First-principles data

monoclinic Hf2Ag3In2 [C2/m, no. 12] | r²SCAN | unit cell volume (Z = 2) 276.1 Å³